First-principles data

Crystal; Space group; System; Method; Result
hexagonal IrScSi; P6̄2m; -; r2SCAN; "reflectivity (450 nm) 42 %; reflectivity (550 nm) 43 %; reflectivity (633 nm) 52 %; reflectivity (650 nm) 52 %"
hexagonal GeNaS₇Sm₃; P6₃; evaluated at temperature T = 300 K; r2SCAN; "Λ_median of heat-carrying phonons 44 nm; median speed of heat-carrying phonons 2.6 km/s; median phonon scattering time for heat-carrying modes 15 ps"